When V10Si6B in No. 162 is calculated with r²SCAN, the Drude plasma energy ħΩ_p is 2.67 eV, the r.m.s. Fermi speed is 2.42 ×10⁵ m/s, the bulk resistivity × electron mean free path is 17.6 ×10⁻¹⁶ Ω m², the smallest principal plasma frequency is 2.49 eV, the maximum Drude plasma frequency is 2.76 eV and the ρλ product along the best axis is 16.8 ×10⁻¹⁶ Ω m².
We ran r²SCAN on AlMgAg2S4 in No. 82 and found that its Drude plasma energy ħΩ_p is 1.15 eV, its r.m.s. Fermi speed is 1.55 ×10⁵ m/s, its bulk resistivity × electron mean free path is 69.5 ×10⁻¹⁶ Ω m², its smallest principal plasma frequency is 1.08 eV, its maximum Drude plasma frequency is 1.18 eV and its ρλ product along the best axis is 64.5 ×10⁻¹⁶ Ω m².
When Al2In3Ba3 in No. 63 is calculated with r²SCAN, the Drude plasma energy ħΩ_p is 2.07 eV, the r.m.s. Fermi speed is 3.60 ×10⁵ m/s, the bulk resistivity × electron mean free path is 44.2 ×10⁻¹⁶ Ω m², the smallest principal plasma frequency is 1.64 eV, the maximum Drude plasma frequency is 2.65 eV and the ρλ product along the best axis is 26.3 ×10⁻¹⁶ Ω m².
When Ba8PdAu2N in Cmmm is calculated with r²SCAN, the Drude plasma energy ħΩ_p is 1.53 eV, the r.m.s. Fermi speed is 2.21 ×10⁵ m/s, the bulk resistivity × electron mean free path is 50.5 ×10⁻¹⁶ Ω m², the smallest principal plasma frequency is 1.46 eV, the maximum Drude plasma frequency is 1.62 eV and the ρλ product along the best axis is 47.0 ×10⁻¹⁶ Ω m².
When CuFe8Nb3 in No. 160 is calculated with r²SCAN, the Drude plasma energy ħΩ_p is 2.59 eV, the r.m.s. Fermi speed is 1.99 ×10⁵ m/s, the bulk resistivity × electron mean free path is 17.2 ×10⁻¹⁶ Ω m², the smallest principal plasma frequency is 2.35 eV, the maximum Drude plasma frequency is 2.69 eV and the ρλ product along the best axis is 15.6 ×10⁻¹⁶ Ω m².
We ran r²SCAN on Ba2Pd3AuSn4 in P-4m2 and found that its Drude plasma energy ħΩ_p is 4.26 eV, its r.m.s. Fermi speed is 5.84 ×10⁵ m/s, its bulk resistivity × electron mean free path is 16.7 ×10⁻¹⁶ Ω m², its smallest principal plasma frequency is 2.80 eV, its maximum Drude plasma frequency is 4.83 eV and its ρλ product along the best axis is 12.8 ×10⁻¹⁶ Ω m².
When AgNiMg2 in No. 123 is calculated with r²SCAN, the Drude plasma energy ħΩ_p is 6.78 eV, the r.m.s. Fermi speed is 8.11 ×10⁵ m/s, the bulk resistivity × electron mean free path is 9.34 ×10⁻¹⁶ Ω m², the smallest principal plasma frequency is 5.95 eV, the maximum Drude plasma frequency is 7.17 eV and the ρλ product along the best axis is 8.29 ×10⁻¹⁶ Ω m².
When NiNbB2 in No. 62 is calculated with r²SCAN, the Drude plasma energy ħΩ_p is 3.69 eV, the r.m.s. Fermi speed is 3.46 ×10⁵ m/s, the bulk resistivity × electron mean free path is 13.3 ×10⁻¹⁶ Ω m², the smallest principal plasma frequency is 3.62 eV, the maximum Drude plasma frequency is 3.83 eV and the ρλ product along the best axis is 12.1 ×10⁻¹⁶ Ω m².
When GaAgMgCa in No. 216 is calculated with r²SCAN, the Drude plasma energy ħΩ_p is 5.86 eV, the r.m.s. Fermi speed is 7.57 ×10⁵ m/s and the bulk resistivity × electron mean free path is 11.8 ×10⁻¹⁶ Ω m².
When MgZrRuPt in F-43m is calculated with r²SCAN, the Drude plasma energy ħΩ_p is 2.61 eV, the r.m.s. Fermi speed is 5.68 ×10⁵ m/s and the bulk resistivity × electron mean free path is 43.1 ×10⁻¹⁶ Ω m².
When Cu5ZnAl2 in P4/mmm is calculated with r²SCAN, the Drude plasma energy ħΩ_p is 8.49 eV, the r.m.s. Fermi speed is 12.4 ×10⁵ m/s, the bulk resistivity × electron mean free path is 8.58 ×10⁻¹⁶ Ω m², the smallest principal plasma frequency is 8.10 eV, the maximum Drude plasma frequency is 8.67 eV and the ρλ product along the best axis is 8.20 ×10⁻¹⁶ Ω m².
When Ca6Ag2Ga in Fmmm is calculated with r²SCAN, the Drude plasma energy ħΩ_p is 2.99 eV, the r.m.s. Fermi speed is 4.49 ×10⁵ m/s, the bulk resistivity × electron mean free path is 26.7 ×10⁻¹⁶ Ω m², the smallest principal plasma frequency is 2.28 eV, the maximum Drude plasma frequency is 4.04 eV and the ρλ product along the best axis is 16.0 ×10⁻¹⁶ Ω m².
We ran r²SCAN on MnZrP in No. 62 and found that its Drude plasma energy ħΩ_p is 2.16 eV, its r.m.s. Fermi speed is 3.27 ×10⁵ m/s, its bulk resistivity × electron mean free path is 36.8 ×10⁻¹⁶ Ω m², its smallest principal plasma frequency is 1.69 eV, its maximum Drude plasma frequency is 2.46 eV and its ρλ product along the best axis is 27.4 ×10⁻¹⁶ Ω m².
When InNiCo2N in No. 123 is calculated with r²SCAN, the Drude plasma energy ħΩ_p is 2.53 eV, the r.m.s. Fermi speed is 2.54 ×10⁵ m/s, the bulk resistivity × electron mean free path is 23.5 ×10⁻¹⁶ Ω m², the smallest principal plasma frequency is 2.45 eV, the maximum Drude plasma frequency is 2.57 eV and the ρλ product along the best axis is 22.3 ×10⁻¹⁶ Ω m².
When GaZn2Ir4Ge in No. 123 is calculated with r²SCAN, the Drude plasma energy ħΩ_p is 5.59 eV, the r.m.s. Fermi speed is 10.2 ×10⁵ m/s, the bulk resistivity × electron mean free path is 17.9 ×10⁻¹⁶ Ω m², the smallest principal plasma frequency is 5.50 eV, the maximum Drude plasma frequency is 5.63 eV and the ρλ product along the best axis is 17.9 ×10⁻¹⁶ Ω m².
We ran r²SCAN on FeLaSi2 in No. 2 and found that its Drude plasma energy ħΩ_p is 2.05 eV, its r.m.s. Fermi speed is 2.74 ×10⁵ m/s, its bulk resistivity × electron mean free path is 34.5 ×10⁻¹⁶ Ω m², its smallest principal plasma frequency is 1.62 eV, its maximum Drude plasma frequency is 2.33 eV and its ρλ product along the best axis is 27.8 ×10⁻¹⁶ Ω m².